DFT results

Compound & Symmetry & Case & Theory & E(-/+) - E$_{VBM}$ [eV] & E$_{CBM}$ - E(-/+) [eV] \\
\hline
Cu2HgSiS4 & Pmn21 & interstitial H & HSE06 & 1.23 & 0.41 \\